Within r²SCAN, ScHfPd2 (Fm-3m) is found to have an optical reflectivity R at 450 nm of 19 %, an optical reflectivity R at 550 nm of 47 %, an optical reflectivity R at 633 nm of 60 % and an optical reflectivity R at 650 nm of 62 %.

Zr2Pt9Bi (P4/mmm) was studied in r²SCAN, where its optical reflectivity R at 450 nm equals 59 %, its optical reflectivity R at 550 nm equals 55 %, its optical reflectivity R at 633 nm equals 60 % and its optical reflectivity R at 650 nm equals 60 %.

Within r²SCAN+rVV10, RbPTeSe3 (C2/m) is found to have an optical reflectivity R at 450 nm of 29 %, an optical reflectivity R at 550 nm of 26 %, an optical reflectivity R at 633 nm of 23 % and an optical reflectivity R at 650 nm of 23 %.

Within r²SCAN, LaNb2Ga4 (I4/mmm) is found to have an optical reflectivity R at 450 nm of 54 %, an optical reflectivity R at 550 nm of 50 %, an optical reflectivity R at 633 nm of 49 % and an optical reflectivity R at 650 nm of 48 %.

Y4RuAl12 (Im-3m) was studied in r²SCAN, where its optical reflectivity R at 450 nm equals 55 %, its optical reflectivity R at 550 nm equals 56 %, its optical reflectivity R at 633 nm equals 54 % and its optical reflectivity R at 650 nm equals 55 %.

Sc2MgPd5 (Pbam) was studied in r²SCAN, where its optical reflectivity R at 450 nm equals 57 %, its optical reflectivity R at 550 nm equals 59 %, its optical reflectivity R at 633 nm equals 57 % and its optical reflectivity R at 650 nm equals 57 %.

Within r²SCAN+rVV10, Sr2RhIrGe2 (Ibam) is found to have an optical reflectivity R at 450 nm of 28 %, an optical reflectivity R at 550 nm of 42 %, an optical reflectivity R at 633 nm of 49 % and an optical reflectivity R at 650 nm of 48 %.

Within r²SCAN+rVV10, Yb2CdSb2 (Cmc21) is found to have an optical reflectivity R at 450 nm of 48 %, an optical reflectivity R at 550 nm of 38 %, an optical reflectivity R at 633 nm of 34 % and an optical reflectivity R at 650 nm of 34 %.

Within r²SCAN, PdSbAs (P2_13) is found to have an optical reflectivity R at 450 nm of 59 %, an optical reflectivity R at 550 nm of 61 %, an optical reflectivity R at 633 nm of 59 % and an optical reflectivity R at 650 nm of 59 %.

Ba2Pt4In3Sn (P-4m2) was studied in r²SCAN, where its optical reflectivity R at 450 nm equals 42 %, its optical reflectivity R at 550 nm equals 64 %, its optical reflectivity R at 633 nm equals 65 % and its optical reflectivity R at 650 nm equals 65 %.

Within r²SCAN, LaGaGe (Cc) is found to have an optical reflectivity R at 450 nm of 46 %, an optical reflectivity R at 550 nm of 44 %, an optical reflectivity R at 633 nm of 49 % and an optical reflectivity R at 650 nm of 50 %.

KAmSe2 (R-3m) was studied in r²SCAN+rVV10, where its optical reflectivity R at 450 nm equals 17 %, its optical reflectivity R at 550 nm equals 24 %, its optical reflectivity R at 633 nm equals 21 % and its optical reflectivity R at 650 nm equals 21 %.

Within r²SCAN+rVV10, BaLaMn2Se5 (P4/mmm) is found to have an optical reflectivity R at 450 nm of 33 %, an optical reflectivity R at 550 nm of 29 %, an optical reflectivity R at 633 nm of 26 % and an optical reflectivity R at 650 nm of 25 %.

Within r²SCAN, Zr6FePd2 (P-62m) is found to have an optical reflectivity R at 450 nm of 54 %, an optical reflectivity R at 550 nm of 59 %, an optical reflectivity R at 633 nm of 60 % and an optical reflectivity R at 650 nm of 61 %.

Ca2Sn2Bi3 (C2/m) was studied in r²SCAN+rVV10, where its optical reflectivity R at 450 nm equals 58 %, its optical reflectivity R at 550 nm equals 53 %, its optical reflectivity R at 633 nm equals 52 % and its optical reflectivity R at 650 nm equals 52 %.

Within r²SCAN, NiPtZn2 (Pmmn) is found to have an optical reflectivity R at 450 nm of 54 %, an optical reflectivity R at 550 nm of 57 %, an optical reflectivity R at 633 nm of 56 % and an optical reflectivity R at 650 nm of 55 %.

Within r²SCAN, Sc2Hf2C3 (C2/m) is found to have an optical reflectivity R at 450 nm of 35 %, an optical reflectivity R at 550 nm of 40 %, an optical reflectivity R at 633 nm of 42 % and an optical reflectivity R at 650 nm of 42 %.

Within r²SCAN, Sc3ZrB8 (P6/mmm) is found to have an optical reflectivity R at 450 nm of 43 %, an optical reflectivity R at 550 nm of 41 %, an optical reflectivity R at 633 nm of 34 % and an optical reflectivity R at 650 nm of 32 %.

Within r²SCAN, Pr2Ni3Ge5 (Ibam) is found to have an optical reflectivity R at 450 nm of 49 %, an optical reflectivity R at 550 nm of 51 %, an optical reflectivity R at 633 nm of 53 % and an optical reflectivity R at 650 nm of 53 %.

Within r²SCAN, TbNiGe3 (Cmmm) is found to have an optical reflectivity R at 450 nm of 50 %, an optical reflectivity R at 550 nm of 54 %, an optical reflectivity R at 633 nm of 56 % and an optical reflectivity R at 650 nm of 57 %.

Within r²SCAN, Zr6AgTe2 (P-62m) is found to have an optical reflectivity R at 450 nm of 50 %, an optical reflectivity R at 550 nm of 55 %, an optical reflectivity R at 633 nm of 54 % and an optical reflectivity R at 650 nm of 55 %.

PtGa5 (I4/mcm) was studied in r²SCAN, where its optical reflectivity R at 450 nm equals 69 %, its optical reflectivity R at 550 nm equals 65 %, its optical reflectivity R at 633 nm equals 65 % and its optical reflectivity R at 650 nm equals 65 %.

Within r²SCAN, YMg4Zn (Pmma) is found to have an optical reflectivity R at 450 nm of 72 %, an optical reflectivity R at 550 nm of 69 %, an optical reflectivity R at 633 nm of 71 % and an optical reflectivity R at 650 nm of 70 %.

Ag2Au8In3 (C2/m) was studied in r²SCAN, where its optical reflectivity R at 450 nm equals 65 %, its optical reflectivity R at 550 nm equals 73 %, its optical reflectivity R at 633 nm equals 79 % and its optical reflectivity R at 650 nm equals 79 %.